compound; system; method; binding energy of the complex (positive = bound) for Hf_Si (q = 0) + Sn_Si (q = 0) ⇌ (Hf_Si-Sn_Si) (q = 0) [eV]
low quartz (silica); pair made of a substitutional hafnium impurity at the silicon site and a substitutional tin impurity at the silicon site (Hf_Si–Sn_Si); r2SCAN; -0.22